Calculated properties

According to r²SCAN, YNi2Al3 [P6/mmm] has a unscreened plasma energy of free electrons of 4.72 eV, a least unscreened plasma energy over polarisations of 4.43 eV, a lowest plasmon of 15.68 eV, a sunlight absorbed by an opaque piece of 44 %, a daylight through a 10 nm film of 30 % and a width of hyperbolic range of 0.00 eV.

According to r²SCAN, YbRuB4 [Pbam] has an electrons per atom (filled shells, Yb 5d) of 2.0, a band centre from the Fermi level (filled shells, Yb 5d) of -4.96 eV, an electrons per atom (filled shells, Yb 4f) of 13.5, a band centre from the Fermi level (filled shells, Yb 4f) of -0.78 eV, an electrons per atom (filled shells, Ru 4d) of 7.0 and a band centre from the Fermi level (filled shells, Ru 4d) of -3.33 eV.

At the r2SCAN with HSE06 band edges level, Cu on a GaP(110) substrate (remark: this method failed a lab check: a barrier's change between two contacts on one III–V crystal; this method failed a lab check: a barrier's change between two nitrides or other such compounds on Si or Ge) shows an electron barrier of 1.23 eV and a hole barrier of 0.999 eV. Measurements on Cu on GaP find a Schottky barrier for electrons of 1.2 eV (300 K, n-type).

At the r²SCAN level, Mg2CdZnO4 [I-42m, tetragonal] shows a distance to the next valence band of 0.00 eV.

According to r2SCAN+rVV10, C15H15ClCuN3 [Cmc21, orthorhombic] has an electron density of states mass of 7.7 m_e, an effective density of conduction states at 300 K of 5.3e+20 per cm³, a distance to the next conduction band of 0.00 eV, a hole density of states mass of 22 m_e, an effective density of valence states at 300 K of 2.5e+21 per cm³ and a distance to the next valence band of 0.00 eV.

At the r²SCAN level, MgSn(AsO4)2 [C2/m] (at 300 K) shows a lattice thermal conductivity within one 100 nm grain (a) of 5.0 W/(m K), a lattice thermal conductivity within one 100 nm grain (b) of 8.0 W/(m K) and a lattice thermal conductivity within one 100 nm grain (c) of 4.5 W/(m K).

According to HSE06, CsAcTiO4 [P21/m, monoclinic] has a calculated band gap of 5.6 eV.

According to r²SCAN, Sc5Ni2As [I4/mcm] has a nearest neighbours (Ni–Ni) of 2.54 Å, a nearest neighbours (Sc–Ni) of 2.66 Å and a nearest neighbours (Sc–As) of 2.90 Å.

According to PET-MAD-S 1.6 (machine-learned potential), wurtzite-derived Mg2SbN3 [Cmc21] has a volume of 14 Å³/atom.

At the r²SCAN level, Sr3Zn4Ga4 [Immm, orthorhombic] shows a calculated band gap of 0.0 eV.

At the r2SCAN+rVV10 level, WMoTeSe3 [P-6m2, hexagonal] (T/K = 600) shows a frequency below which heat is carried in 100 nm grains (50%) of 75 cm-1 and a frequency below which heat is carried in 100 nm grains (90%) of 120 cm-1.

According to r2SCAN+rVV10 with HSE06 band edges, Br on Te's site in Bi3SbTe6 [R-3m] (site 3a at 0 0 0, in the growth that favours it most) (remark: further charges may be stable) has a formation energy with Fermi level in mid gap of 0.26 eV.

At the r²SCAN level, Tl3Ca2SbO6 [C2/m, monoclinic] shows a quadrupole coupling size (Sb) of 93.5 MHz and a highest NQR line (Sb) of 27.2 MHz.

At the HSE06 with spin–orbit coupling level, conduction-band electrons in Sb2Te3 [C2/m, monoclinic] shows a highest power factor over relaxation time (300 K) of 8.9 ×10¹⁰ W/(m K² s), a highest power factor over relaxation time (600 K) of 20 ×10¹⁰ W/(m K² s) and a highest power factor over relaxation time (900 K) of 29 ×10¹⁰ W/(m K² s).

According to r²SCAN, Fe4Rh [C2/m] has a field gradient Vzz (Rh) of -2.25 ×10²¹ V/m² and a field gradient's asymmetry (Rh) of 0.38.

At the r2SCAN with spin–orbit coupling level, Sr2Mn2O5 [Cmmm, orthorhombic] shows a magnetic anisotropy constant of 0.46 MJ/m³.

According to PBEsol, W8AlB3 [P422, tetragonal] has a formation energy of -0.1 eV/atom.

According to r2SCAN with HSE06 band edges, Sn_Bi in orthorhombic BiB3O6 has a zero phonon line (electron capture at charge 0) of 3.12 eV, a relaxation energy (electron capture at charge 0) of 1.24 eV, a mean phonon energy (electron capture at charge 0) of 78 meV, a classical barrier to nonradiative capture (electron capture at charge 0) of 0.71 eV, an emission peak if radiative (electron capture at charge 0) of 1.88 eV and an emission width at 300 K (electron capture at charge 0) of 0.77 eV.

At the r²SCAN level, ZrTi2As [Cmcm] shows a shear modulus of 77.5 GPa, a Young's modulus of 196 GPa, a Poisson ratio of 0.26, a density of 6.10 g/cm³, a hydrostatic bulk modulus of 137 GPa and a universal anisotropy index of 0.24.

According to PBEsol, the (11-21) surface of NbWFe4 [P63mc, hexagonal] has a surface energy of 3.5 J/m2.

At the r²SCAN level, Sc6PSe3S2 [C2/m, monoclinic] shows a shear modulus of 56.2 GPa, a Young's modulus of 140 GPa, a Poisson ratio of 0.25, a density of 4.32 g/cm³, a hydrostatic bulk modulus of 92.6 GPa and a universal anisotropy index of 0.74.

According to r²SCAN, NiGe [P213, cubic] has a shear modulus (Hill average) of 41.08 GPa, a Young's modulus (Hill average) of 113.0 GPa, an elastic constant C11 of 190.8 GPa, an elastic constant C12 of 130.3 GPa, an elastic constant C44 of 50.40 GPa and a Poisson's ratio (Hill average) of 0.375.

At the r²SCAN level, BaZnGa2 [Cmcm, orthorhombic] shows a density of 5.881 g/cm³, a mean distance to the nearest neighbour of 2.806 Å, a lattice constant a of 4.233 Å, a lattice constant b of 12.81 Å, a lattice constant c of 7.125 Å and a mean distance from the Zn site to its 6 nearest neighbours of 2.601 Å.

At the r2SCAN+rVV10 level, TlLaOSe [C2/m, monoclinic] shows a field gradient Vzz (O) of 0.92 ×10²¹ V/m², a field gradient's asymmetry (O) of 0.21, a quadrupole coupling size (O) of 0.571 MHz, a highest NQR line (O) of 0.170 MHz, a field gradient Vzz (Se) of -2.01 ×10²¹ V/m² and a field gradient's asymmetry (Se) of 0.55.

At the r²SCAN level, ZnO–Al2O3–HfO2–In2O3 glass (81.5 mol% ZnO, 6 mol% Al2O3, 9.8 mol% HfO2, 2.7 mol% In2O3) (remark: a learned potential made the glass) shows a static dielectric constant of 13.179.

According to r²SCAN, Sr2InGa2 [P4/mbm, tetragonal] has an electrons per atom (filled shells, Ga 4p) of 2.5 and a band centre from the Fermi level (filled shells, Ga 4p) of -1.78 eV.

At the r²SCAN level, TaMoN on O-terminated diamond(110) shows an interface energy of -4.37 J/m².

According to PBEsol0+SOC, CaZnO2 [P-4m2, tetragonal] has a calculated smallest direct gap of 4.105 eV.

According to r²SCAN, AgO [P42/mmc] has a mean Bader basin volume (Ag) of 17.2 Å³ and a mean Bader basin volume (O) of 11.8 Å³.

According to r²SCAN, CsCN3O6 [P21/c, monoclinic] has an electron density of states mass of 13 m_e, an effective density of conduction states at 300 K of 1.2e+21 per cm³, a distance to the next conduction band of 0.00 eV, a hole mass of 29 m_e, a hole density of states mass of 21 m_e and an effective density of valence states at 300 K of 2.5e+21 per cm³.

At the r²SCAN level, MgZnSn2 [P4/mmm, tetragonal] shows a states at the Fermi level per eV per atom of its element (Zn 3d) of 0.008, a states at the Fermi level per eV per atom of its element (Sn 5s) of 0.079 and a states at the Fermi level per eV per atom of its element (Sn 5p) of 0.43.

According to r2SCAN+U, Sr2Mn(BO3)2 [C2/m, monoclinic] (T/K = 300) has a lattice thermal conductivity within one 100 nm grain (a) of 2.6 W/(m K), a lattice thermal conductivity within one 100 nm grain (b) of 2.5 W/(m K) and a lattice thermal conductivity within one 100 nm grain (c) of 2.3 W/(m K).